DFT results

LiZnGaAs2 (space group Fdd2) by r2SCAN meta-GGA → volume of the conventional unit cell 778.0 Å³, number of atoms in the cell 40